DFT results

When Cu5GaO3S (space group P2_1/c) is calculated with r2SCAN+rVV10, the volume of the unit cell (80 atoms) is 1007 Å³ and the volume per atom is 12.59 Å³. When SrCaNCl (space group R3m) is calculated with DFT (PBE), the cell volume V (hexagonal axes) is 256.1 Å³ and the number of formula units Z is 3. We ran r2SCAN meta-GGA on HfCuSn (space group P-62m) and found that its unit cell volume (Z = 3) is 165.8 Å³ and its volume per atom is 18.42 Å³. We ran PET-OMAD-S (machine-learned potential) on SnZrSe4 (space group I-4) and found that its cell volume (Z = 2) is 363.6 Å³. We ran r2SCAN meta-GGA on BaSrPtSi (space group R3m) and found that its cell volume (hexagonal axes) is 418.8 Å³, its number of formula units Z is 3 and its volume per atom is 34.90 Å³. We ran DFT (PBEsol) on Zr5TiBSb2 (space group Amm2) and found that its cell volume V is 349.1 Å³ and its number of formula units Z is 2. When TiTa2Se7 (space group C2/m) is calculated with r2SCAN+D4, the unit cell volume (Z = 4) is 883.2 Å³ and the volume per atom is 22.08 Å³. We ran r2SCAN+rVV10 on PtTeBr (space group P4_2/mmc) and found that its unit-cell volume is 322.4 Å³ and its number of formula units Z is 4. We ran r2SCAN+rVV10 on Y4BiO4Cl (space group Cmmm) and found that its cell volume is 373.4 Å³, its number of atoms in the cell is 20 and its volume per atom is 18.67 Å³. When CaCuSnS2 (space group P21/m) is calculated with r2SCAN meta-GGA, the unit cell volume is 1698 Å³ and the number of atoms in the cell is 80. When KBa2PO (space group P4/mmm) is calculated with MACE-MPA-0 (machine-learned potential), the cell volume is 144.0 Å³ and the number of atoms in the cell is 5. When ZrCuAl (space group P-62m) is calculated with OFR2, the unit cell volume (Z = 3) is 146.2 Å³. We ran MACE-MPA-0 (machine-learned potential) on GeSi2C3 (space group P6_3mc) and found that its cell volume is 133.6 Å³ and its number of formula units Z is 2. When Sc2Ag2Cu2InGa (space group P-4m2) is calculated with HSE06 hybrid DFT, the volume of the unit cell (8 atoms) is 137.5 Å³. When Ag7Al (space group Immm) is calculated with DFT (PBEsol), the unit cell volume (Z = 2) is 263.1 Å³. When (H3O)H2PO3 (space group P1) is calculated with r2SCAN+rVV10, the volume of the unit cell is 94.30 Å³, the number of atoms in the cell is 10 and the volume per atom is 9.430 Å³.